{"formula": "AgNiSrSi", "sg": "R3m, #160", "xc": "SevenNet-l3i5 (machine-learned potential)", "GH [GPa]": 28.38, "Hill Young's modulus EH [GPa]": 74.11, "elastic tensor component C11 [GPa]": 125.8, "elastic tensor component C12 [GPa]": 54.39, "elastic tensor component C13 [GPa]": 41.17, "elastic tensor component C33 [GPa]": 73.63}
{"formula": "NiPt5Ge4", "sg": "Amm2, #38", "xc": "MACE-MPA-0 (machine-learned potential)", "GH [GPa]": 52.47, "Hill Young's modulus EH [GPa]": 142.1, "ν_VRH": 0.354, "vL (polycrystal) [km/s]": 4.104, "speed of sound (shear waves, polycrystal) [km/s]": 1.949, "elastic-constant Debye temperature TD [K]": 259.4}
{"formula": "CdSbP", "sg": "I212121, #24", "xc": "r2SCAN meta-GGA", "GH [GPa]": 23.27, "Hill Young's modulus EH [GPa]": 58.58, "ν_VRH": 0.259, "vL (polycrystal) [km/s]": 3.603, "speed of sound (shear waves, polycrystal) [km/s]": 2.055}
{"formula": "3R-tungsten diselenide", "xc": "MACE-MPA-0+D3(BJ) (machine-learned potential)", "GH [GPa]": 42.00, "Hill Young's modulus EH [GPa]": 103.3, "elastic tensor component C11 [GPa]": 197.7, "elastic tensor component C12 [GPa]": 33.22, "elastic tensor component C13 [GPa]": 20.02, "elastic tensor component C33 [GPa]": 82.72, "experiment": "WSe2 (P63/mmc): Young's modulus = 258.6 GPa (monolayer)"}
{"formula": "ZnSc3N", "sg": "Pm-3m, #221", "xc": "PET-MAD-S 1.6 (machine-learned potential)", "GH [GPa]": 87.80, "Hill Young's modulus EH [GPa]": 211.6, "elastic tensor component C11 [GPa]": 235.2, "elastic tensor component C12 [GPa]": 61.68, "elastic tensor component C44 [GPa]": 88.50, "ν_VRH": 0.205}
{"formula": "Y3Sc2Al2N7", "sg": "R-3m", "xc": "PET-MAD-S 1.6 (machine-learned potential)", "GH [GPa]": 112.7, "Hill Young's modulus EH [GPa]": 279.4, "elastic tensor component C11 [GPa]": 328.0, "elastic tensor component C12 [GPa]": 120.8, "elastic tensor component C13 [GPa]": 77.77, "elastic tensor component C33 [GPa]": 402.3}
{"formula": "In3Ga3PAs5", "sg": "Pmm2", "xc": "PET-OMAD-S (machine-learned potential)", "GH [GPa]": 29.60, "Hill Young's modulus EH [GPa]": 76.25, "ν_VRH": 0.288, "HV (empirical estimate) [GPa]": 4.470, "vL (polycrystal) [km/s]": 4.320, "speed of sound (shear waves, polycrystal) [km/s]": 2.358}
{"formula": "Ni2FeMg5O8", "sg": "P4/mmm, #123", "xc": "MACE-MPA-0 (machine-learned potential)", "remark": "not the ground state", "GH [GPa]": 83.86, "Hill Young's modulus EH [GPa]": 208.8, "elastic tensor component C11 [GPa]": 224.9, "elastic tensor component C12 [GPa]": 97.94, "elastic tensor component C13 [GPa]": 90.75, "elastic tensor component C33 [GPa]": 219.4}